Computed values

amorphous Hf33Al29La25Zr13 oxide by r2SCAN+rVV10 (remark: a learned potential made the glass) => harmonic specific heat at 100 K 0.151 J/g·K, harmonic specific heat at 150 K 0.226 J/g·K, harmonic specific heat at 200 K 0.285 J/g·K, harmonic specific heat at 250 K 0.329 J/g·K, harmonic specific heat at 300 K 0.362 J/g·K, harmonic specific heat at 400 K 0.405 J/g·K
amorphous Hf36Al33Si31 oxide by r2SCAN+rVV10 (remark: a learned potential made the glass) => harmonic specific heat at 500 K 0.532 J/g·K, harmonic specific heat at 600 K 0.558 J/g·K
melt-quenched amorphous Si:H (22 at.% H, mass density 2.140 g cm⁻³) by r2SCAN+rVV10 (remark: a learned potential made the glass) => harmonic specific heat at 100 K 0.308 J/g·K, harmonic specific heat at 150 K 0.479 J/g·K, harmonic specific heat at 200 K 0.618 J/g·K, harmonic specific heat at 250 K 0.721 J/g·K, harmonic specific heat at 300 K 0.795 J/g·K, harmonic specific heat at 400 K 0.888 J/g·K
a-Co–Zr–Fe–B (41 at.% Co, 20 at.% Zr, 15 at.% Fe and 24 at.% B) by DFT-r2SCAN (remark: a learned potential made the glass) => harmonic specific heat at 100 K 0.215 J/g·K, harmonic specific heat at 150 K 0.297 J/g·K, harmonic specific heat at 200 K 0.347 J/g·K, harmonic specific heat at 250 K 0.379 J/g·K, harmonic specific heat at 300 K 0.400 J/g·K, harmonic specific heat at 400 K 0.426 J/g·K
melt-quenched amorphous Si-La-O-N (cation ratio Si:La = 72:28, N/(N+O) = 0.69) by r2SCAN+rVV10 (remark: a learned potential made the glass) => harmonic specific heat at 100 K 0.169 J/g·K, harmonic specific heat at 150 K 0.264 J/g·K, harmonic specific heat at 200 K 0.345 J/g·K, harmonic specific heat at 250 K 0.414 J/g·K, harmonic specific heat at 300 K 0.471 J/g·K, harmonic specific heat at 400 K 0.554 J/g·K
amorphous Zn43In30Ga27 oxide by r2SCAN+rVV10 (remark: a learned potential made the glass) => harmonic specific heat at 500 K 0.507 J/g·K, harmonic specific heat at 600 K 0.522 J/g·K
a-Co–Hf–Mo (79 at.% Co, 15 at.% Hf and 6 at.% Mo) by DFT-r2SCAN (remark: a learned potential made the glass) => harmonic specific heat at 100 K 0.188 J/g·K, harmonic specific heat at 150 K 0.243 J/g·K, harmonic specific heat at 200 K 0.270 J/g·K, harmonic specific heat at 250 K 0.285 J/g·K, harmonic specific heat at 300 K 0.293 J/g·K, harmonic specific heat at 400 K 0.302 J/g·K
melt-quenched amorphous TaHfZrNbOx (Ta:Hf:Zr:Nb = 55:27:10:8) by r2SCAN+rVV10 (remark: a learned potential made the glass) => harmonic specific heat at 500 K 0.362 J/g·K, harmonic specific heat at 600 K 0.375 J/g·K
amorphous W56N34B10 by DFT-r2SCAN (remark: a learned potential made the glass) => harmonic specific heat at 100 K 0.0961 J/g·K, harmonic specific heat at 150 K 0.127 J/g·K, harmonic specific heat at 200 K 0.150 J/g·K, harmonic specific heat at 250 K 0.168 J/g·K, harmonic specific heat at 300 K 0.181 J/g·K, harmonic specific heat at 400 K 0.198 J/g·K
amorphous Si43C36H21 at 2.448 g/cm³ by r2SCAN+rVV10 (remark: a learned potential made the glass) => harmonic specific heat at 500 K 1.11 J/g·K, harmonic specific heat at 600 K 1.20 J/g·K
melt-quenched amorphous Ga–Sb–Se (28 at.% Ga, 12 at.% Sb and 60 at.% Se) by r2SCAN+rVV10 (remark: a learned potential made the glass) => harmonic specific heat at 100 K 0.213 J/g·K, harmonic specific heat at 150 K 0.255 J/g·K, harmonic specific heat at 200 K 0.274 J/g·K, harmonic specific heat at 250 K 0.285 J/g·K, harmonic specific heat at 300 K 0.291 J/g·K, harmonic specific heat at 400 K 0.297 J/g·K
melt-quenched amorphous As–Sb–Se (35 at.% As, 31 at.% Sb and 34 at.% Se) by r2SCAN+rVV10 (remark: a learned potential made the glass) => harmonic specific heat at 100 K 0.203 J/g·K, harmonic specific heat at 150 K 0.237 J/g·K, harmonic specific heat at 200 K 0.252 J/g·K, harmonic specific heat at 250 K 0.259 J/g·K, harmonic specific heat at 300 K 0.264 J/g·K, harmonic specific heat at 400 K 0.268 J/g·K
melt-quenched amorphous TiTaLaOx (Ti:Ta:La = 63:24:13) by r2SCAN+rVV10 (remark: a learned potential made the glass) => harmonic specific heat at 100 K 0.177 J/g·K, harmonic specific heat at 150 K 0.274 J/g·K, harmonic specific heat at 200 K 0.351 J/g·K, harmonic specific heat at 250 K 0.409 J/g·K, harmonic specific heat at 300 K 0.452 J/g·K, harmonic specific heat at 400 K 0.508 J/g·K
amorphous Pd40Cu20Ni20P20 by DFT-r2SCAN (remark: a learned potential made the glass) => harmonic specific heat at 500 K 0.331 J/g·K, harmonic specific heat at 600 K 0.334 J/g·K
amorphous Bi53Pb33Ta14 oxide by r2SCAN+rVV10 (remark: a learned potential made the glass) => harmonic specific heat at 100 K 0.131 J/g·K, harmonic specific heat at 150 K 0.168 J/g·K, harmonic specific heat at 200 K 0.195 J/g·K, harmonic specific heat at 250 K 0.214 J/g·K, harmonic specific heat at 300 K 0.227 J/g·K, harmonic specific heat at 400 K 0.243 J/g·K
melt-quenched amorphous AlBaOx (Al:Ba = 60:40) by r2SCAN+rVV10 (remark: a learned potential made the glass) => harmonic specific heat at 100 K 0.209 J/g·K, harmonic specific heat at 150 K 0.293 J/g·K, harmonic specific heat at 200 K 0.360 J/g·K, harmonic specific heat at 250 K 0.413 J/g·K, harmonic specific heat at 300 K 0.454 J/g·K, harmonic specific heat at 400 K 0.510 J/g·K